Mg4VO5 in R-3m, temperature: 300 by r2SCAN+U → four-phonon contribution to the total scattering rate of heat-carrying phonons at 300 K (BTE, r2SCAN+U) 9.4 %, r2SCAN+U BTE phonon MFP at 50% thermal conductivity accumulation at 300 K 22.9 nm, enhancement of lattice thermal conductivity by isotopic purification at 300 K (r2SCAN+U) 9.6 %
NiPtCr2O6 in R3, temperature: 300 by r2SCAN+U → four-phonon contribution to the total scattering rate of heat-carrying phonons at 300 K (BTE, r2SCAN+U) 2.7 %, r2SCAN+U BTE phonon MFP at 50% thermal conductivity accumulation at 300 K 171.6 nm